DFT results

MgZn5Se2Te4 (P3m1, No. 156), +2.4% biaxial strain parallel to (0001), zero out-of-plane strain by PET-OMat-S (machine-learned potential) => energy relative to the unstrained cell 9.863 meV/atom, mean in-plane stress, positive in tension 2.192 GPa
Sc3Au2In (P4/mmm, No. 123) by r2SCAN => colour CIELAB (L*) 73, colour CIELAB (a*) 3, colour CIELAB (b*) 3, colour CIELAB (C*) 4
I4/mcm CuAl2(211)/F-43m AlSb(110) by r2SCAN+rVV10 (remark: this method failed a lab check: work of separation) => work of separation 1.18 J/m²
LaAuIn (P-62m, No. 189) by r2SCAN => resistivity at 300 K (a) 66 μΩ cm, resistivity at 300 K (c) 29 μΩ cm
Ba7PdBi2O2 (I4/mmm) by r2SCAN+rVV10 => net moment 0.1 μB/atom
ScMg3In4 (I4/mmm, No. 139) by r2SCAN => unscreened plasma energy of free electrons 5.60 eV, least unscreened plasma energy over polarisations 5.20 eV, lowest plasmon 11.92 eV, plasmonic quality −ε1/ε2 at 633 nm 0.48, sunlight absorbed by an opaque piece 28 %, daylight through a 10 nm film 14 %
BaSr2Ga2Si2 (Immm) by r2SCAN => states at the Fermi level per eV per atom of its element (Ba 5d) 0.50, states at the Fermi level per eV per atom of its element (Sr 4d) 0.28, states at the Fermi level per eV per atom of its element (Ga 4s) 0.028, states at the Fermi level per eV per atom of its element (Ga 4p) 0.21, states at the Fermi level per eV per atom of its element (Si 3p) 0.15
Ti2C (P-62m, No. 189) by HSE06 => computed band gap 0.0 eV
Cs2SnSb2S6 (P-3, No. 147) by r2SCAN+rVV10 => distance to the next valence band 0.14 eV
defect chalcopyrite HgAl2Se4 (I-4, No. 82), Al_i center by HSE06 => transition level above valence band (+3/+1) 2.16 eV, transition level below conduction band (+3/+1) 0.25 eV
Al2NP (P3m1, No. 156) by PBEsol => lowest optical phonon at the zone centre (negative if imaginary) 145.5 cm⁻¹
Sc3Y4BN8 (P3m1, No. 156) by PET-OMAD-S (machine-learned potential) (remark: without LO-TO splitting) => top optical phonon 1173 cm-1